ScRhF6 (R-3), electrons
functional: r2SCAN + SOC
600 K Seebeck coefficient when doped to 1e+18 carriers per cubic centimeter: -807 μV/K
600 K Seebeck coefficient when doped to 1e+19 carriers per cubic centimeter: -609 μV/K
600 K Seebeck coefficient when doped to 1e+20 carriers per cubic centimeter: -410 μV/K
600 K Seebeck coefficient when doped to 1e+21 carriers per cubic centimeter: -212 μV/K

Lu₃TaO₇ (C222₁), O monovacancy (V_O)
functional: the study of a defect (r2SCAN, against HSE06's band edges)
ΔH_f of the defect at E_F = E_VBM + E_g/2 in its most favorable growth limit: -0.93 eV